Computed values

crystal	space group	theory	remark	result
BCo<sub>4</sub>Sc	P6/mmm	r²SCAN	-	unit cell volume (Z = 2) 139.2 Å³
Te2Cl	C2/m	r2SCAN+D4	-	unit-cell volume (Z = 4) 388.8 Å³
Cl<sub>6</sub>Cs<sub>2</sub>CuNi	P-3m1	GGA-PBEsol	doubtful: the cell isn't fully relaxed	unit cell volume (Z = 1) 252.9 Å³
AlCoZnZr	F-43m	r²SCAN	-	unit cell volume 239.4 Å³; number of formula units Z 4
Hf<sub>2</sub>O<sub>7</sub>W	P2<sub>1</sub>	r2SCAN+rVV10	-	unit-cell volume (20 atoms) 239.8 Å³; volume per atom 11.99 Å³
F<sub>20</sub>Nb<sub>6</sub>Sr<sub>3</sub>	P-3m1	r²SCAN	-	conventional cell volume (Z = 1) 467.2 Å³; volume per atom 16.11 Å³
LuNpN2	P4/nmm	r²SCAN	-	unit cell volume (8 atoms) 114.1 Å³; volume per atom 14.26 Å³
H<sub>3</sub>O<sub>3</sub>Pu	P6<sub>3</sub>	r2SCAN+rVV10	-	unit cell volume (Z = 2) 131.2 Å³
rocksalt indium nitride	-	WC	-	unit cell volume (8 atoms) 100.1 Å³
Al<sub>2</sub>Mo	Cmcm	r2SCAN+D3(BJ)	-	unit cell volume 177.4 Å³; number of formula units Z 4
Al<sub>2</sub>C<sub>2</sub>TaTi<sub>3</sub>	P3m1	r2SCAN+D3(BJ)-ATM+SOC	-	unit cell volume (8 atoms) 110.3 Å³
InRh<sub>2</sub>Zn	Fm-3m	vdW-DF-cx	-	volume of the conventional unit cell (Z = 4) 239.5 Å³
MnRh<sub>2</sub>Sb	I4/mmm	r²SCAN	-	cell volume (8 atoms) 122.3 Å³
CCl<sub>2</sub>Rh<sub>2</sub>	P-3m1	r²SCAN	-	conventional cell volume (5 atoms) 81.30 Å³
CdSSeSn	P2/m	r²SCAN	-	unit cell volume (Z = 2) 191.3 Å³; volume per atom 23.91 Å³
Ca<sub>2</sub>RuZn<sub>6</sub>	P-3m1	GGA-PBEsol	-	unit-cell volume (Z = 1) 157.7 Å³